{"compound": "Pd2Y3Ge4", "space_group": "C2/m, No. 12", "method": "r2SCAN meta-GGA", "electrons per atom (filled shells, Ge 4p)": 3.0, "band centre from the Fermi level (filled shells, Ge 4p) [eV]": -2.92}
{"compound": "C2H8ClNS", "space_group": "P21/c, No. 14", "method": "r2SCAN+rVV10", "electrons per atom (filled shells, S 3p)": 4.3, "band centre from the valence band top (filled shells, S 3p) [eV]": -2.10, "electrons per atom (filled shells, Cl 3p)": 5.7, "band centre from the valence band top (filled shells, Cl 3p) [eV]": -1.10}
{"compound": "Sn3Ir2NiScLa2", "space_group": "Amm2, No. 38", "method": "r2SCAN meta-GGA", "electrons per atom (filled shells, Sn 5p)": 2.8, "band centre from the Fermi level (filled shells, Sn 5p) [eV]": -3.06}
{"compound": "ZnSr2GeSi2", "space_group": "P63/mmc, No. 194", "method": "r2SCAN meta-GGA", "electrons per atom (filled shells, Si 3p)": 3.2, "band centre from the Fermi level (filled shells, Si 3p) [eV]": -3.36}
{"compound": "CrLiCs2I6", "space_group": "P-3m1, No. 164", "method": "r2SCAN+U+rVV10", "electrons per atom (filled shells, Cs 5p)": 6.0, "band centre from the valence band top (filled shells, Cs 5p) [eV]": -7.63, "electrons per atom (filled shells, Cr 3d)": 4.7, "band centre from the valence band top (filled shells, Cr 3d) [eV]": -2.39, "electrons per atom (filled shells, I 5p)": 5.5, "band centre from the valence band top (filled shells, I 5p) [eV]": -1.58}
{"compound": "Rb2TlAgBr6", "space_group": "P21/c", "method": "r2SCAN+rVV10", "electrons per atom (filled shells, Rb 4p)": 6.0, "band centre from the valence band top (filled shells, Rb 4p) [eV]": -9.76, "electrons per atom (filled shells, Tl 6s)": 1.2, "band centre from the valence band top (filled shells, Tl 6s) [eV]": -6.01, "electrons per atom (filled shells, Tl 6p)": 1.4, "electrons per atom (filled shells, Ag 4d)": 9.8}
{"compound": "Ba3BiO", "space_group": "Pm-3m", "method": "r2SCAN+rVV10", "electrons per atom (filled shells, O 2p)": 5.3, "band centre from the Fermi level (filled shells, O 2p) [eV]": -4.43}
{"compound": "Cs2HgSiTe4", "space_group": "I-42m", "method": "r2SCAN+rVV10", "electrons per atom (filled shells, Cs 5p)": 6.0, "band centre from the valence band top (filled shells, Cs 5p) [eV]": -8.40, "electrons per atom (filled shells, Hg 5d)": 10, "band centre from the valence band top (filled shells, Hg 5d) [eV]": -6.40, "electrons per atom (filled shells, Si 3p)": 2.5, "electrons per atom (filled shells, Te 5s)": 1.8}
{"compound": "HfNbCu2Si4", "space_group": "P4mm", "method": "r2SCAN meta-GGA", "electrons per atom (filled shells, Si 3p)": 2.9, "band centre from the Fermi level (filled shells, Si 3p) [eV]": -3.84}
{"compound": "CdS2O6F2", "space_group": "P-3, No. 147", "method": "r2SCAN+rVV10", "electrons per atom (filled shells, F 2p)": 5.4, "band centre from the valence band top (filled shells, F 2p) [eV]": -4.80}
{"compound": "C16H13Cl2N3S", "space_group": "C2/c, No. 15", "method": "r2SCAN+rVV10", "electrons per atom (filled shells, S 3p)": 4.5, "band centre from the valence band top (filled shells, S 3p) [eV]": -1.03, "electrons per atom (filled shells, Cl 3p)": 5.1, "band centre from the valence band top (filled shells, Cl 3p) [eV]": -3.71}
{"compound": "In3BF6", "space_group": "Cmcm, No. 63", "method": "r2SCAN+rVV10", "electrons per atom (filled shells, In 5s)": 1.7, "band centre from the valence band top (filled shells, In 5s) [eV]": -2.21, "electrons per atom (filled shells, In 5p)": 0.6, "band centre from the valence band top (filled shells, In 5p) [eV]": -3.54, "electrons per atom (filled shells, B 2p)": 0.8, "band centre from the valence band top (filled shells, B 2p) [eV]": -8.07}
{"compound": "Zn4V3", "space_group": "P21/m, No. 11", "method": "r2SCAN meta-GGA", "electrons per atom (filled shells, V 3d)": 4.1, "band centre from the Fermi level (filled shells, V 3d) [eV]": -1.73, "electrons per atom (filled shells, Zn 3d)": 10, "band centre from the Fermi level (filled shells, Zn 3d) [eV]": -7.62}
{"compound": "lead bromapatite (Pb5P3O12Br)", "method": "r2SCAN meta-GGA", "electrons per atom (filled shells, Pb 6s)": 1.9, "band centre from the valence band top (filled shells, Pb 6s) [eV]": -5.24, "electrons per atom (filled shells, Pb 6p)": 0.9, "band centre from the valence band top (filled shells, Pb 6p) [eV]": -3.50, "electrons per atom (filled shells, P 3p)": 1.0, "band centre from the valence band top (filled shells, P 3p) [eV]": -5.09}
{"compound": "BiMg3", "space_group": "P63/mmc, No. 194", "method": "r2SCAN meta-GGA", "electrons per atom (filled shells, Bi 6s)": 1.9, "band centre from the Fermi level (filled shells, Bi 6s) [eV]": -11.58, "electrons per atom (filled shells, Bi 6p)": 4.6, "band centre from the Fermi level (filled shells, Bi 6p) [eV]": -3.43}
{"compound": "GaLa2Ge3", "space_group": "Pmm2, No. 25", "method": "r2SCAN meta-GGA", "electrons per atom (filled shells, La 5d)": 2.1, "band centre from the Fermi level (filled shells, La 5d) [eV]": -2.38, "electrons per atom (filled shells, La 4f)": 0.2, "band centre from the Fermi level (filled shells, La 4f) [eV]": -1.57, "electrons per atom (filled shells, Ga 4s)": 1.0, "band centre from the Fermi level (filled shells, Ga 4s) [eV]": -7.18}